Compound & Space group & Theory & Result \\
\hline
CoC$_{4}$N$_{3}$ & R$\bar{3}$c & r2SCAN & volume of the conventional unit cell (hexagonal axes, Z = 6) 518.4 Å³ \\
Mn-Ni compound MnNi$_{5}$ & Cmmm & PBEsol & volume of the conventional unit cell (12 atoms) 127.8 Å³ \\
Zr-Sc compound Zr$_{3}$Sc & Pm$\bar{3}$m & LDA & volume of the conventional unit cell 86.17 Å³; number of formula units Z 1 \\
Ti$_{2}$TaMoSe$_{8}$ (titanium tantalum molybdenum selenide) & Pmm2 & LDA & volume of the conventional unit cell (Z = 1) 243.1 Å³ \\
NbHfCN & Pmma & OFR2 & volume of the conventional unit cell 90.98 Å³; number of formula units Z 2; volume per atom 11.37 Å³ \\
Tl$_{3}$Cd$_{2}$SnF$_{9}$ (thallium cadmium tin fluoride) & P$\bar{3}$m1 & r2SCAN & volume of the conventional unit cell (15 atoms) 273.9 Å³ \\
Sb$_{3}$Se$_{2}$ & R$\bar{3}$m & r2SCAN+rVV10 & volume of the conventional unit cell (hexagonal axes, 15 atoms) 415.7 Å³ \\
BeH$_{2}$S$_{2}$ & Fdd2 & r2SCAN & volume of the conventional unit cell (40 atoms) 567.2 Å³ \\